Calculated properties

crystal, space group, system, functional, remark, result
NiMn11P23N, P1, -, r2SCAN, -, computed band-gap energy 0.00 eV
CoNiBi2O6, P21/c, "(001) face, outermost layer Bi2O2, subsurface 2 O", r2SCAN, -, work function Φ 4.20 eV
Ag2NaAsO4, I-42m, "(100) face, 12.3 Å film", HSE06, -, specific surface energy 0.64 J m-2
indium monotelluride, R-3m, "Te-site Br (BrTe), in the growth that favours it most", r2SCAN+rVV10 with HSE06 band edges, -, formation energy with the Fermi level at midgap 0.85 eV
Zn2AgCu, P4/mmm, -, r2SCAN, -, mean atomic volume 14.0 A^3/atom
Pt2SrAs2, P21/c, -, r2SCAN, -, shear modulus G 32.1 GPa; modulus of elasticity in tension 87.4 GPa; Poisson's ratio ν 0.36; mass density 10.4 g cm⁻³; bulk modulus of elasticity 104 GPa; elastic anisotropy (universal index) 0.24
CdGaBiTe, R3m, -, HSE06, -, computed band-gap energy 0.00 eV
Sn2Au2Ba, P4/nmm, "(112) face, outermost layer AuSn, subsurface Ba2Au2Sn2", r2SCAN, -, specific surface energy 0.63 J m-2
CsNaP3, Fmmm, -, HSE06, -, computed band-gap energy 0.57 eV
hafnium tin carbide, R3m, -, r2SCAN, -, elastic tensor component C11 273 GPa; elastic tensor component C12 64.0 GPa; elastic tensor component C13 91.3 GPa; elastic tensor component C33 276 GPa; elastic tensor component C44 95.9 GPa; elastic tensor component C14 -9.2 GPa
Ni7Mn, Fm-3m, -, r2SCAN, -, perceptual lightness L* 83; a* 0.00; CIELAB yellow-blue coordinate b* 2; metric chroma C*ab 2
Bi2Au2Ag3, C2/m, -, r2SCAN, -, ωp 4.69 eV; rms band velocity at the Fermi level 7.56 ×10⁵ m/s; product of resistivity and mean free path 18.2 ×10⁻¹⁶ Ω m²; plasma frequency along the direction where it is lowest 4.28 eV; maximum plasma frequency 4.89 eV; ρλ product along the best axis 16.5 ×10⁻¹⁶ Ω m²
Ni4Li2AsP3, Amm2, -, LDA, doubtful: it includes the strain energy of another functional's geometry, E_f -0.61 eV/atom
amorphous Al0.62Hf0.38O1.25N0.293, -, -, r2SCAN+rVV10, a learned potential made the glass, electronic contribution to the dielectric constant 3.86; total static dielectric constant 13.5
SnZn2Te4, P-42m, hole carriers, r2SCAN with spin–orbit coupling, "The undoped crystal's own electrons and holes change the coefficient by 10 μV/K or more up to 10¹⁹ per cm³ at 300 K, up to 10²⁰ at 600 K and up to 10²⁰ at 900 K, and the second set's often at heavier doping and lower temperature too. Those values, of which some even have their sign reversed, hang on the gap, and on giving electrons and holes the same relaxation time. r2SCAN usually makes a gap too narrow. HSE06 gives these bands a gap of 0.19 eV", S at carrier concentration 1e+18 cm⁻³ and T = 300 K -39 μV K⁻¹; S at carrier concentration 1e+19 cm⁻³ and T = 300 K 145 μV K⁻¹; S at carrier concentration 1e+20 cm⁻³ and T = 300 K 105 μV K⁻¹; S at carrier concentration 1e+21 cm⁻³ and T = 300 K 41 μV K⁻¹
calcium metasilicate-walstromite, -, electron transport, r2SCAN with spin–orbit coupling, -, peak τ-scaled power factor σS²/τ at 300 K 2.9 ×10¹⁰ W/(m K² s); peak τ-scaled power factor σS²/τ at 600 K 8.0 ×10¹⁰ W/(m K² s); peak τ-scaled power factor σS²/τ at 900 K 14 ×10¹⁰ W/(m K² s)
Ni3CaAs2, C2/m, -, r2SCAN, -, nickel 3d occupation number per atom 8.9; barycentre of the filled part of the Ni 3d band referenced to the Fermi energy -2.07 eV; arsenic 4s occupation number per atom 1.7; barycentre of the filled part of the As 4s band referenced to the Fermi energy -12.14 eV; arsenic 4p occupation number per atom 4.1; barycentre of the filled part of the As 4p band referenced to the Fermi energy -4.40 eV
Rh2Sb, Pnma, -, PBEsol with spin–orbit coupling, -, bulk resistivity at room temperature 68.0 μΩ-cm
CaSr3Ba4, C2/m, -, r2SCAN, -, nearest-neighbour Sr–Ca distance 4.21 Å; Sr–Sr nearest-neighbor distance 4.24 Å; nearest-neighbour Ba–Sr distance 4.28 Å; Ba–Ba nearest-neighbor distance 4.41 Å
Be3Cd4Si3O12Te, P-43n, -, r2SCAN, signs depend on the cell's orientation, lattice-mediated part of the Pockels coefficient r41 1.55 pm/V
niobium ditelluride, P63/mmc, -, r2SCAN+D3(BJ), -, minimum optical phonon frequency ω_min at the Γ point (imaginary modes negative) 18.17 cm-1
ZrNiAl-type SnPtLa, -, -, r2SCAN, -, bulk resistivity at room temperature 56.0 μΩ-cm
Pa2Fe2Ge2C, C2/m, -, r2SCAN, -, mean atomic volume 16.4 A^3/atom
PtGeSe, Pca21, -, r2SCAN, -, B/G 1.73; longitudinal sound velocity 4.79 km s⁻¹; shear sound velocity 2.73 km s⁻¹; vm 3.04 km s⁻¹; Debye temperature (ΘD) 342 K; theoretical minimum κL 0.81 W/(m K)
SnIn6Cl8, R-3, -, r2SCAN+rVV10, -, computed band-gap energy 2.47 eV
MnGdSb2O8, P2, -, optB86b-vdW+U+SOC, -, total magnetic moment per atom 0.91 μB/atom
Ta4CS5, C2/m, -, r2SCAN, -, bulk modulus B 94 GPa
tetragonal Zr3Te(100)/tetragonal Ga2AsP(100) [zincblende (110)] interface, -, -, r2SCAN+rVV10 with HSE06 band edges, this method failed a lab check: a barrier's change between two metals on one substrate, electron Schottky barrier 0.86 eV; hole Schottky barrier 0.90 eV
Pt4PbSr4O11, P-1, -, r2SCAN, -, elastic tensor component C44 44.1 GPa; elastic tensor component C55 41.3 GPa; elastic tensor component C66 39.8 GPa; elastic tensor component C14 -1.4 GPa; elastic tensor component C15 -4.2 GPa; elastic tensor component C16 -2.4 GPa
Nb(110) on ThO2(111), -, -, r2SCAN+rVV10, this method failed a lab check: a work of adhesion's change between two substrates, work of separation 1.52 J m-2; work of adhesion (limited to the metal's work of cohesion) 1.52 J m-2; contact angle 113 deg
Ga2Sc3Y3N8, R3m, -, LDA, doubtful: it includes the strain energy of another functional's geometry, E_f -1.72 eV/atom
TiCu3S4, P-43m, -, r2SCAN, "metallic, and in good metals electrons carry most of the heat", "κe at 300 K (Wiedemann–Franz, PBEsol) 5.5 W/(m K); B/G 2.40; longitudinal sound velocity 4.00 km s⁻¹; shear sound velocity 2.07 km s⁻¹; vm 2.32 km s⁻¹; Debye temperature (ΘD) 253 K; theoretical minimum κL 0.61 W/(m K)"